Computed values

Formula, Space group, Method, Spin magnetic moment μ_S on the nickel atom [μ_B]
Ni2TiAl, Fm-3m, vdW-DF2, 0.00